First-principles data

Calculations on inverse Heusler Fe2CoSi (F-43m) with MACE-MPA-0 (a learned potential that was trained on PBE), at its own relaxed structure and not DFT's yield a unit cell volume of 177.1 Å³ and a number of atoms in the cell of 16.
Calculations on Sn$_{7}$C$_{6}$Si (R3m) with DFT-PBEsol yield a unit cell volume (hexagonal axes) of 747.1 Å³, a number of formula units Z of 3 and a volume per atom of 17.79 Å³.
With DFT-PBEsol, we obtain for Sr$_{2}$ZrRuO$_{6}$ (I4/m) a unit cell volume (Z = 2) of 255.6 Å³.
With DFT-r2SCAN, we obtain for SrTiN$_{2}$ (P4/nmm) a unit cell volume of 116.5 Å³, a number of formula units Z of 2 and a volume per atom of 14.56 Å³.
With DFT-PBEsol, we obtain for Ta$_{3}$VC$_{4}$ (P2$_{1}$/m) a unit cell volume (16 atoms) of 167.9 Å³.
Calculations on Cd$_{5}$Hg$_{2}$S$_{6}$Se (Imm2) with PET-OMat-S (machine-learned potential) yield a unit cell volume (Z = 2) of 753.2 Å³.
With mBEEF, we obtain for LaSc2NC2 (P-3m1) a unit cell volume (Z = 1) of 87.27 Å³.
Calculations on hcp palladium (P6$_{3}$/mmc) with DFT-PBEsol yield a unit cell volume of 29.32 Å³ and a number of atoms in the cell of 2.
With PET-MAD-S 1.6 (machine-learned potential), we obtain for SrCdSn$_{2}$ (Amm2) a unit cell volume of 246.3 Å³, a number of atoms in the cell of 8 and a volume per atom of 30.79 Å³.
With DFT-PBEsol, we obtain for cesium strontium bromide (R3c) a unit cell volume (hexagonal axes, 30 atoms) of 1202 Å³.
With DFT-r2SCAN, we obtain for RhCu2Be2 (Cmmm) a unit cell volume (Z = 4) of 208.4 Å³.
With DFT-r2SCAN, we obtain for BaZnIn$_{3}$ (I4mm) a unit cell volume (Z = 2) of 274.4 Å³.
With DFT-r2SCAN, we obtain for gamma-Fe2SiO4 (Fd-3m) a unit cell volume (56 atoms) of 547.1 Å³ and a volume per atom of 9.770 Å³.
With r²SCAN+U, we obtain for Ba$_{3}$CeCr$_{2}$O$_{9}$ (C2) a unit cell volume of 410.1 Å³ and a number of formula units Z of 2.
Calculations on Zr$_{2}$PdNiCu$_{2}$In$_{2}$ (P-4m2) with HSE12s yield a unit cell volume of 132.1 Å³, a number of atoms in the cell of 8 and a volume per atom of 16.51 Å³.
Calculations on zincblende magnesium sulphide with PBEsol+D3(BJ) yield a unit cell volume (Z = 4) of 175.3 Å³ and a volume per atom of 21.92 Å³.
With DFT-HSE06, we obtain for ordered Ga$_{0.2}$Al$_{0.8}$P$_{0.8}$As$_{0.2}$ (I-4) a unit cell volume (20 atoms) of 417.8 Å³.
With rVV10, we obtain for PbSiCSn (P3m1) a unit cell volume (Z = 3) of 259.8 Å³.
Calculations on Ba2CrF6 (P21/c) with r²SCAN+U yield a unit cell volume (Z = 2) of 315.0 Å³.
Calculations on NaSrP (P-62m) with r²SCAN+rVV10 yield a unit cell volume (9 atoms) of 225.4 Å³.
With r²SCAN+SOC, we obtain for Ti$_{6}$GaSi (P-6m2) a unit cell volume of 126.4 Å³ and a number of formula units Z of 1.
Calculations on AcPd2In3 (Cmcm) with DFT-PBE yield a unit cell volume (24 atoms) of 568.3 Å³.
With r²SCAN+rVV10+SOC, we obtain for Hf$_{2}$Ge (I4/mcm) a unit cell volume of 227.6 Å³ and a number of atoms in the cell of 12.
Calculations on Li$_{2}$Sr (Fd-3m) with PET-OMat-S (machine-learned potential) yield a unit cell volume (24 atoms) of 774.7 Å³.